Calculated properties

NaLi2RhCl6 (space group No. 146)
functional: r²SCAN shifted to the HSE06 gap
long-wavelength refractive index: 1.89
electronic dielectric constant: 3.56
refractive index at 589 nm: 1.95
double refraction at long wavelengths: 0.005
birefringence at a wavelength of 589 nm: 0.008
Abbe number (ν_d): 19

Ba2AgSb (space group Fm-3m), Sb vacancy
functional: r²SCAN+rVV10 with HSE06 band edges
(1+/0) charge transition level above the VBM: 0.47 eV
donor ionization energy (1+/0): 0.00 eV

YRuIrB2 (space group I-4m2)
functional: r²SCAN
remark: metallic, and in good metals electrons carry most of the heat
bulk-to-shear modulus ratio: 1.50
speed of longitudinal sound waves: 5.17 km s⁻¹
speed of sound (transverse waves): 3.07 km s⁻¹
average speed of sound: 3.40 km s⁻¹
T_D: 416 K
amorphous limit of the lattice thermal conductivity: 1.1 W/(m·K)

α-Na2NpO4
functional: r²SCAN+U
avg. Bader vol. (Na): 8.4 Å³
avg. Bader vol. (Np): 14.7 Å³
avg. Bader vol. (O): 16.0 Å³

LiYSSe (space group No. 160)
functional: LMBJ
average electron effective mass: 0.53 m₀

SrS2(001) covered by ZrB2(10-11)
functional: r²SCAN+rVV10 with HSE06 band edges
remark: this method failed a lab check: a barrier's change between two metals on one substrate
Schottky barrier height for electrons: 1.31 eV
Schottky barrier height for holes: 1.06 eV

Y2MoO6 (space group No. 15)
functional: r²SCAN
root-mean-square displacement of yttrium atoms along a at 298 K: 0.071 Å
u_rms(Y) along b at 298 K: 0.071 Å
u_rms of Y along c at 298 K: 0.068 Å
root-mean-square displacement of molybdenum atoms along a at 298 K: 0.066 Å
u_rms(Mo) along b at 298 K: 0.070 Å
u_rms of Mo along c at 298 K: 0.065 Å

Li2MgSi (space group No. 215), CB electrons
functional: HSE06 + SOC
thermoelectric power at 600 K and a carrier density of 1e+18 cm⁻³: -76 μV/K
thermoelectric power at 600 K and a carrier density of 1e+19 cm⁻³: -368 μV/K
thermoelectric power at 600 K and a carrier density of 1e+20 cm⁻³: -197 μV/K
thermoelectric power at 600 K and a carrier density of 1e+21 cm⁻³: -61 μV/K

In2Ga3N5 (space group No. 119), 2 GPa
functional: HSE
lowest zone-center optical phonon frequency (negative if imaginary): 91.02 cm^-1

BeS(110)/Te(10-10) junction
functional: r²SCAN+rVV10 with HSE06 band edges
valence band offset ΔE_v (positive if lower in Te): -2.00 eV
conduction band offset ΔE_c (positive if lower in Te): 1.67 eV

vanadium(V) oxyfluoride (space group No. 19)
functional: r²SCAN+rVV10
energy above the convex hull: 6 meV atom⁻¹
cohesive energy per atom: 4.97 eV/atom
D_calc: 3.53 g/cm³
measured: VOF3 (phase not stated): density = 2.459 g/cm³ (293 K, pycnometry)

Cs2ZnTiSe4 (space group No. 70)
functional: r²SCAN+rVV10
abs(C_Q) for Zn: 6.63 MHz
highest ν_NQR(Zn): 1.99 MHz
V_zz at the Ti nucleus: -0.51 ×10²¹ V/m²
titanium electric field gradient (EFG) asymmetry parameter: 0.14
abs(C_Q) for Ti: 3.06 MHz
highest ν_NQR(Ti): 0.656 MHz

Al(111) on MgO(110) (rock salt structure)
functional: r²SCAN+rVV10
remark: this method failed a lab check: a work of adhesion's change between two substrates
W_sep: 2.00 J m⁻²
adhesion work (no more than twice the surface energy of the metal): 2.00 J m⁻²
wetting angle: 19 deg

europium (space group No. 229)
functional: LAK
C33: 24.4 GPa
C44: 19.4 GPa
C66: 19.4 GPa

Mg3FeO4 (space group No. 11)
functional: r²SCAN+U
energy separation to the next valence band of the same spin: 0.00 eV

lithium aluminum selenide (space group No. 33)
functional: r²SCAN
average electron effective mass: 0.31 m₀

BaTa2N4 (space group No. 9), valence-band holes
functional: r²SCAN + SOC
thermoelectric power at 600 K and a carrier density of 1e+18 cm⁻³: 744 μV/K
thermoelectric power at 600 K and a carrier density of 1e+19 cm⁻³: 546 μV/K
thermoelectric power at 600 K and a carrier density of 1e+20 cm⁻³: 349 μV/K
thermoelectric power at 600 K and a carrier density of 1e+21 cm⁻³: 159 μV/K

Cs2MnSnTe4 (space group No. 2), point defect Bi(Mn), 1 of 4 replaced
functional: mBEEF
remark: doubtful: it includes the strain energy of another functional's geometry
substitution energy E_sub: 1.82 eV

GaAs(110)/RbCaF3(110) junction
functional: r²SCAN+rVV10 with HSE06 band edges
valence band offset ΔE_v (positive if lower in RbCaF3): 5.62 eV
conduction band offset ΔE_c (positive if lower in RbCaF3): -1.79 eV

yttrium oxysulfate (space group No. 15)
functional: r²SCAN
D_calc: 4.79 g/cm³
decomposition energy (negative if stable): -56 meV atom⁻¹
cohesive energy per atom: 6.09 eV/atom

sulvanite Cu3VS4
functional: GGA-PBEsol
average electron effective mass: 1.66 m₀

Mg2Ge3O8 (space group No. 12)
functional: r²SCAN
specific heat c_v at 298 K: 0.575 J g⁻¹ K⁻¹

In2AsSb (space group No. 129), input structure: Pmmn, No. 59
functional: r²SCAN
structural energy difference relative to the P4/nmm form: 0.00 meV atom⁻¹

Rb3Np3SnSe8 (space group No. 10)
functional: r²SCAN+rVV10
total spin magnetization with SOC: 10.55 μB per formula unit